{"compound": "BaSr(SO4)2", "space_group": "P-3m1", "method": "r2SCAN meta-GGA", "G [GPa]": 21.2, "tensile modulus [GPa]": 56.1, "Poisson's ratio": 0.32, "mass density [g/cm^3]": 3.40, "K [GPa]": 52.9, "elastic anisotropy index Aᵁ": 2.0}
{"compound": "ZnPd2Hf3", "space_group": "P4mm", "method": "r2SCAN meta-GGA", "G [GPa]": 50.9, "tensile modulus [GPa]": 137, "Poisson's ratio": 0.34, "mass density [g/cm^3]": 12.5, "K [GPa]": 144, "elastic anisotropy index Aᵁ": 0.92}
{"compound": "Zn2P2Se6", "space_group": "C2/m", "method": "r2SCAN+rVV10", "G [GPa]": 17.9, "tensile modulus [GPa]": 45.4, "Poisson's ratio": 0.26, "mass density [g/cm^3]": 4.82, "K [GPa]": 25.7, "elastic anisotropy index Aᵁ": 4.8}
{"compound": "Mg5Tl2", "space_group": "Ibam", "method": "r2SCAN meta-GGA", "G [GPa]": 20, "tensile modulus [GPa]": 51}
{"compound": "Ni2SbSe2", "space_group": "P6_3/mmc", "method": "r2SCAN+rVV10", "G [GPa]": 27, "tensile modulus [GPa]": 70}
{"compound": "IrZn2Ge", "space_group": "P63/mmc", "method": "r2SCAN meta-GGA", "G [GPa]": 57.0, "tensile modulus [GPa]": 152, "Poisson's ratio": 0.33, "mass density [g/cm^3]": 10.7, "K [GPa]": 150, "elastic anisotropy index Aᵁ": 0.96}
{"compound": "ThCu2Ba2S5", "space_group": "C2/m", "method": "r2SCAN meta-GGA", "G [GPa]": 30.0, "tensile modulus [GPa]": 75.6, "Poisson's ratio": 0.26, "mass density [g/cm^3]": 5.49, "K [GPa]": 52.1, "elastic anisotropy index Aᵁ": 0.59}
{"compound": "Al3Zr2Hf2", "space_group": "P6/mmm", "method": "r2SCAN meta-GGA", "G [GPa]": 88.8, "tensile modulus [GPa]": 212, "Poisson's ratio": 0.19, "mass density [g/cm^3]": 7.57, "K [GPa]": 116, "elastic anisotropy index Aᵁ": 0.04}
{"compound": "C18H36La2O18S6", "space_group": "P-1", "method": "r2SCAN+rVV10", "G [GPa]": 10.9, "tensile modulus [GPa]": 28.7, "Poisson's ratio": 0.31, "mass density [g/cm^3]": 2.14, "K [GPa]": 22.7, "elastic anisotropy index Aᵁ": 2.4}
{"compound": "ZnSc3O", "space_group": "Pm-3m", "method": "r2SCAN meta-GGA", "G [GPa]": 83, "tensile modulus [GPa]": 199}
{"compound": "IrMn5", "space_group": "Cmmm", "method": "r2SCAN meta-GGA", "G [GPa]": 78, "tensile modulus [GPa]": 188}
{"compound": "Ga5MnSc6", "space_group": "Immm", "method": "r2SCAN meta-GGA", "G [GPa]": 33.9, "tensile modulus [GPa]": 89.0, "Poisson's ratio": 0.31, "mass density [g/cm^3]": 4.97, "K [GPa]": 79.7, "elastic anisotropy index Aᵁ": 5.4}
{"compound": "Ga3PdSr2", "space_group": "P-6m2", "method": "r2SCAN meta-GGA", "G [GPa]": 24, "tensile modulus [GPa]": 63}
{"compound": "ZrRh6Ge3P", "space_group": "P-6m2", "method": "r2SCAN meta-GGA", "G [GPa]": 85.0, "tensile modulus [GPa]": 226, "Poisson's ratio": 0.33, "mass density [g/cm^3]": 9.83, "K [GPa]": 218, "elastic anisotropy index Aᵁ": 0.06}
{"compound": "BaMgCuGe2", "space_group": "I-4m2", "method": "r2SCAN meta-GGA", "G [GPa]": 40.8, "tensile modulus [GPa]": 99.4, "Poisson's ratio": 0.22, "mass density [g/cm^3]": 5.55, "K [GPa]": 58.5, "elastic anisotropy index Aᵁ": 0.22}
{"compound": "MoGdO4Cl", "space_group": "C2/m", "method": "r2SCAN meta-GGA", "G [GPa]": 21.0, "tensile modulus [GPa]": 57.5, "Poisson's ratio": 0.37, "mass density [g/cm^3]": 4.70, "K [GPa]": 74.7, "elastic anisotropy index Aᵁ": 6.5}